Computed values

* S_Si substitutional defect at the Si(110)/C49-TiSi2(021) interface, impurity sheet density 1.19×10¹⁴ cm⁻²: HSE06 (remark: another sort of site lies lower; an idealized interface; the same calculation in r2SCAN failed its lab check) electron barrier 0.55 eV, hole barrier 0.60 eV
* Pd4W3V5 (I4mm, #107), I4mm configuration, 67% heteroatomic pairs: AM05 computed band gap 0.00 eV